Calculated properties

| Compound | Space group | Method | Result |
|---|---|---|---|
| MoSiC2 | P3m1 | PBEsol | unit-cell volume 91.26 Å³; number of atoms in the cell 8; volume per atom 11.41 Å³ |
| tetragonal Pd4Zn3Al | I4/mmm | HISS+SOC | volume of the unit cell (Z = 2) 225.1 Å³; volume per atom 14.07 Å³ |